According to r2SCAN, interstitial B in Zr6N in P-31m has a binding energy of an extra boron atom to the host lattice of 0.64 eV, a V(host + one B atom) − V(host) of 9.5 Å3 and a change in total cell magnetisation on addition of one boron atom of 0.00 Bohr magnetons.